Calculated properties

crystal  symmetry  functional  unit cell volume [Å³]  number of formula units Z
Li5AgO4  C2/m, monoclinic  PBEsol+D3  201.7  2